formula  space group  case  functional  remark  result
ScMoB4  Immm, no. 71  -  DFT-r2SCAN  metallic, and in good metals electrons carry most of the heat  ratio of bulk to shear moduli (K/G) 1.13; vl 10.0 km s⁻¹; transverse speed of sound 6.38 km s⁻¹; Debye-averaged speed of sound 7.01 km s⁻¹; Debye temperature 999 K; minimum lattice thermal conductivity κ_min 2.9 W/(m·K)
Ge4Sb2Te7  R-3m  (0001) surface, ending in Te over Sb  r2SCAN+rVV10  -  Te surface-atom displacement along the outward normal, referenced to the slab center 0.01 Å
Mg2Sn3O8  P63mc, no. 186  -  DFT-r2SCAN  -  ratio of bulk to shear moduli (K/G) 2.10; vl 6.20 km s⁻¹; transverse speed of sound 3.35 km s⁻¹; Debye-averaged speed of sound 3.73 km s⁻¹; Debye temperature 484 K; minimum lattice thermal conductivity κ_min 1.4 W/(m·K)
Zn2MnO4  P4322  -  r2SCAN+U shifted to the HSE06 gap  -  ordinary-ray index of refraction at a wavelength of 589 nm 2.35; index of refraction along c at a wavelength of 589 nm 2.33
Mg2As  I4/mmm, no. 139  -  DFT-r2SCAN  -  reflectivity at 450 nm 42 %; reflectivity at 550 nm 53 %; reflectivity at 633 nm 46 %; reflectivity at 650 nm 45 %
Ni6CoAl  P4/mmm, no. 123  -  PBEsol+DMFT  -  max. long-lived d moment (PM state) 1.184 Bohr magnetons; max. instantaneous d moment 1.708 Bohr magnetons; quasiparticle mass enhancement 2.317
MgAg2TeSe4  Imma, no. 74  -  DFT (LDA)  -  theoretical bandgap 0.00 eV
GaAl7O12  R-3  O vacancy, site 18f at 0.0 0.16 0.25  DFT-HSE06  further charges may be stable  free-to-bound emission linewidth at 300 K (hole capture in charge state 0) 0.82 eV